First-principles data

* tetragonal Ge2W (space group I4/mmm): r²SCAN+rVV10 volume of the conventional unit cell 89.73 Å³, number of formula units Z 2, volume per atom 14.96 Å³
* rhombohedral AlGaIn2O6 (space group R3): GGA-PBEsol cell volume V (hexagonal axes, 30 atoms) 326.0 Å³
* hexagonal CuSb (space group P6_3/mmc): r²SCAN conventional cell volume 77.08 Å³, number of formula units Z 2
* orthorhombic MnCu2GeSe4 (space group Pmn2_1): r²SCAN conventional cell volume (16 atoms) 357.6 Å³, volume per atom 22.35 Å³
* CdI2-type VTe2: rev-vdW-DF2 cell volume V (Z = 1) 74.20 Å³
* orthorhombic VMgCuO4 (space group Cmcm): r²SCAN0 volume of the conventional unit cell (28 atoms) 304.1 Å³, volume per atom 10.86 Å³
* tetragonal IrW (space group I4_1/amd): HISS unit cell volume (Z = 4) 117.3 Å³
* orthorhombic ZnMg3O4 (space group Cmmm): GGA-PBEsol cell volume V 151.0 Å³, number of formula units Z 2
* Rb3DyY2Se6 (space group C2/m): r²SCAN+rVV10 conventional cell volume 722.2 Å³, number of formula units Z 2
* triclinic Ag2SrSiSSe3 (space group P1): r²SCAN unit cell volume (8 atoms) 195.1 Å³
* hexagonal TiC (space group P6_3/mmc): rVV10 cell volume 49.37 Å³, number of formula units Z 2
* cubic Ir2La (space group Fd-3m): RPBE unit-cell volume (24 atoms) 471.6 Å³